First-principles data

[r2SCAN] ScTi3 [P6_3/mmc]: conventional cell volume (Z = 2) = 150.7 Å³, volume per atom = 18.84 Å³